Computed values

Calculations on La2CoCuGe4 [Amm2, #38] with r2SCAN yield a magnetic moment per formula unit of 0.00 μB.
Calculations on AgVP2Se6 [C2, #5] with PBE yield a magnetic moment per formula unit of 2.0 μB.